Calculated properties

Ti2VPt in P4/mmm | MACE-MPA-0 (machine-learned potential) | cell volume V 61.69 Å³ | number of atoms in the cell 4 | volume per atom 15.42 Å³
BiSbO3 in Pna21 | DFT (PBEsol) | cell volume V (20 atoms) 342.7 Å³
NaLaZr2O6 in Imm2 | r2SCAN meta-GGA | cell volume V (Z = 2) 270.4 Å³
In5Al3As4Sb4 in R3m | r2SCAN meta-GGA | cell volume V (hexagonal axes) 1420 Å³ | number of formula units Z 3
YScO3 in R-3 | MACE-MPA-0 (machine-learned potential) | cell volume V (hexagonal axes, 30 atoms) 400.5 Å³
TiCuAg in P6/mmm | PET-OMAD-S (machine-learned potential) | cell volume V (12 atoms) 176.8 Å³ | volume per atom 14.73 Å³
Ho2V2O7 in Fd-3m | r2SCAN meta-GGA | cell volume V (88 atoms) 987.4 Å³
tetragonal PdO in P42/mmc | r2SCAN meta-GGA | cell volume V 50.08 Å³ | number of formula units Z 2
LuAuSn in F-43m | DFT (PBE) | cell volume V (12 atoms) 293.7 Å³
LaRhIn5 in P4/mmm | HSE06 hybrid DFT | cell volume V (Z = 1) 168.4 Å³
Ge2Se3 in R-3m | vdW-DF3-opt2 | cell volume V (hexagonal axes) 332.1 Å³ | number of atoms in the cell 15 | volume per atom 22.14 Å³
RbCsTe in P4/nmm | r2SCAN meta-GGA | cell volume V (6 atoms) 306.8 Å³